r2SCAN+rVV10 gives CsLaVSe4 (P21/m, #11) a magnetic moment of 0.14 μB per atom.
PBEsol+SOC predicts that CoFe2 (Cmcm, #63) (remark: doubtful) has a magnetic moment of 0.73 μB per atom.
rev-vdW-DF2 predicts that FePtSe (P-3m1, #164) has a magnetic moment of 0.58 μB per atom.
r2SCAN predicts that Ta2CSe (P3m1, #156) has a magnetic moment of 0.00 μB per atom.
r2SCAN predicts that Tb2NiZnGe2H4 (P-6m2, #187) (remark: 4f moments left out) has a magnetic moment of 0.00 μB per atom.
r2SCAN+D4 predicts that WCl4 (tungsten(IV) chloride) (C2/m, #12) has a magnetic moment of 0.00 μB per atom.
r2SCAN gives MnFeN2 (I-42d, #122) a magnetic moment of 0.25 μB per atom.
r2SCAN+SOC gives VSn2PtSe8 (P-3m1, #164) a magnetic moment of 0.09 μB per atom.
r2SCAN predicts that Cr2Co3Ni3 (Pmmm, #47) has a magnetic moment of 0.16 μB per atom.
r2SCAN predicts that arsenolite (arsenious oxide) has a magnetic moment of 0.00 μB per atom.
PBEsol gives Zr2Ti2Mn3Rh (P4/mmm, #123) (superlattice, 4/4 stacking) (remark: doubtful: it relaxed to a cell whose proportions differ from the given one's by over 8%) a magnetic moment of 0.14 μB per atom.
r2SCAN+rVV10 gives DyIrGe2 (Immm, #71) (remark: 4f moments left out) a magnetic moment of 0.00 μB per atom.
r2SCAN predicts that EuPt2Si2 (P4/nmm, #129) has a magnetic moment of 0.00 μB per atom.
r2SCAN+rVV10 gives Rb3La3NpSe8 (R-3m, #166) a magnetic moment of 0.00 μB per atom.
HSE06 gives Sr2GaN (Pnma, #62) a magnetic moment of 0.00 μB per atom.
r2SCAN gives PbEuTeO6 (P312, #149) a magnetic moment of 0.00 μB per atom.
r2SCAN+rVV10 gives CoInTe2 (C2) a magnetic moment of 0.00 μB per atom.
r2SCAN gives Ca2RhZnO6 (C2/m) (at 10 GPa) (remark: doubtful: two programs disagree under PBEsol) a magnetic moment of 0.30 μB per atom.
r2SCAN gives Co5InAl4 (P4/mmm, #123) a magnetic moment of 0.00 μB per atom.
revPBE predicts that MnIrSn (F-43m) (remark: in its own antiferromagnetic order) has a magnetic moment of 0.00 μB per atom.
BEEF-vdW predicts that Mn3SiC (I4/mcm, #140) (remark: doubtful) has a magnetic moment of 0.18 μB per atom.
r2SCAN+U gives BaCo2Sn4O11 (C2/c, #15) a magnetic moment of 0.00 μB per atom.
r2SCAN predicts that ZrPd5Al4 (P4/mmm) has a magnetic moment of 0.01 μB per atom.
HSE06 predicts that Mg2SiO4 (dimagnesium silicate) (Pbam, #55) has a magnetic moment of 0.00 μB per atom.
r2SCAN gives MoFeNiIr (I-4m2, #119) a magnetic moment of 0.68 μB per atom.
PBEsol gives CrGa2Te4 (P-3m1, #164) a magnetic moment of 0.52 μB per atom.
r2SCAN predicts that Ba3(BO3)2 (barium orthoborate) (R-3c, #167) has a magnetic moment of 0.00 μB per atom.
r2SCAN+rVV10 predicts that K3Ce3PaS8 (R-3m, #166) has a magnetic moment of 0.27 μB per atom.
r2SCAN predicts that MnFe3PtNi3 (Cm, #8) (shear strain of +3.6% between the [010] and [001] directions) (remark: not the ground state) has a magnetic moment of 1.91 μB per atom.
r2SCAN gives TiNiGa (P-6m2) a magnetic moment of 0.29 μB per atom.
r2SCAN predicts that Ba2FeIr3O12 (R-3m) has a magnetic moment of 0.06 μB per atom.
r2SCAN gives Ni8Ir2Ge (C2/m, #12) a magnetic moment of 0.42 μB per atom.